Calculated properties

B20 NiSi [P213], interstitial B / r²SCAN / binding energy of one added B atom -2.67 eV / volume that one added B atom takes up 8.7 Å³ / change of the cell's net moment with one B atom added 0.00 μB